Calculated properties

r²SCAN+rVV10 predicts that Y5Ge2Sb2 (space group Cmce) has an imaginary part of the dielectric constant due to interband transitions at 3 eV of 10 and an imaginary part of the dielectric constant due to interband transitions at 5 eV of 9.3.

r²SCAN gives CaMg₈Cu₄ (space group I4/mmm, no. 139) a Re(ε) at 633 nm of -16 and an ε″(633 nm) of 10.